{"formula": "orthorhombic SnCaSb", "sg": "Cmcm", "xc": "r²SCAN+rVV10", "reflectance (450 nm) [%]": 66, "reflectance (550 nm) [%]": 66, "reflectance (633 nm) [%]": 67, "reflectance (650 nm) [%]": 68}
{"formula": "tetragonal Ga4InCu3La2", "sg": "P-4m2", "xc": "DFT (r2SCAN)", "reflectance (450 nm) [%]": 51, "reflectance (550 nm) [%]": 51, "reflectance (633 nm) [%]": 55, "reflectance (650 nm) [%]": 55}
{"formula": "Fe3Pt4Ag", "sg": "P4/mmm", "xc": "DFT (r2SCAN)", "reflectance (450 nm) [%]": 59, "reflectance (550 nm) [%]": 61, "reflectance (633 nm) [%]": 59, "reflectance (650 nm) [%]": 59}
{"formula": "tetragonal Ni9HfGe2", "sg": "P4/mmm", "xc": "DFT (r2SCAN)", "reflectance (450 nm) [%]": 53, "reflectance (550 nm) [%]": 61, "reflectance (633 nm) [%]": 67, "reflectance (650 nm) [%]": 68}
{"formula": "tetragonal RuMgGe", "sg": "P4/nmm", "xc": "DFT (r2SCAN)", "reflectance (450 nm) [%]": 42, "reflectance (550 nm) [%]": 51, "reflectance (633 nm) [%]": 57, "reflectance (650 nm) [%]": 57}
{"formula": "monoclinic Mo4W5Ta4", "sg": "C2/m", "xc": "DFT (r2SCAN)", "reflectance (450 nm) [%]": 54, "reflectance (550 nm) [%]": 57, "reflectance (633 nm) [%]": 59, "reflectance (650 nm) [%]": 60}
{"formula": "Ba3Zn2Bi2Sb2", "sg": "C2/m", "xc": "r²SCAN+rVV10", "reflectance (450 nm) [%]": 44, "reflectance (550 nm) [%]": 45, "reflectance (633 nm) [%]": 43, "reflectance (650 nm) [%]": 43}
{"formula": "monoclinic TlPtH4", "sg": "C2/c", "xc": "DFT (r2SCAN)", "reflectance (450 nm) [%]": 24, "reflectance (550 nm) [%]": 22, "reflectance (633 nm) [%]": 23, "reflectance (650 nm) [%]": 23}
{"formula": "orthorhombic InBaAs", "sg": "Pnma", "xc": "r²SCAN+rVV10", "reflectance (450 nm) [%]": 43, "reflectance (550 nm) [%]": 43, "reflectance (633 nm) [%]": 42, "reflectance (650 nm) [%]": 41}
{"formula": "Ti2RuPd", "sg": "P4/mmm", "xc": "DFT (r2SCAN)", "reflectance (450 nm) [%]": 50, "reflectance (550 nm) [%]": 44, "reflectance (633 nm) [%]": 47, "reflectance (650 nm) [%]": 47}
{"formula": "rhombohedral Ru4TiSc3", "sg": "R-3m", "xc": "DFT (r2SCAN)", "reflectance (450 nm) [%]": 49, "reflectance (550 nm) [%]": 49, "reflectance (633 nm) [%]": 45, "reflectance (650 nm) [%]": 44}
{"formula": "orthorhombic Cu4Nd3Ge4", "sg": "Immm", "xc": "DFT (r2SCAN)", "reflectance (450 nm) [%]": 48, "reflectance (550 nm) [%]": 46, "reflectance (633 nm) [%]": 45, "reflectance (650 nm) [%]": 47}
{"formula": "tetragonal Ni2CoV", "sg": "I-4m2", "xc": "DFT (r2SCAN)", "reflectance (450 nm) [%]": 72, "reflectance (550 nm) [%]": 65, "reflectance (633 nm) [%]": 65, "reflectance (650 nm) [%]": 66}
{"formula": "orthorhombic Ca3SrGeSi3", "sg": "Pmm2", "xc": "DFT (r2SCAN)", "reflectance (450 nm) [%]": 42, "reflectance (550 nm) [%]": 40, "reflectance (633 nm) [%]": 35, "reflectance (650 nm) [%]": 34}
{"formula": "tetragonal In3Hf", "sg": "I4/mmm", "xc": "DFT (r2SCAN)", "reflectance (450 nm) [%]": 64, "reflectance (550 nm) [%]": 64, "reflectance (633 nm) [%]": 61, "reflectance (650 nm) [%]": 60}
{"formula": "Mg5Au4Ga4", "sg": "I4/m", "xc": "DFT (r2SCAN)", "reflectance (450 nm) [%]": 77, "reflectance (550 nm) [%]": 79, "reflectance (633 nm) [%]": 79, "reflectance (650 nm) [%]": 79}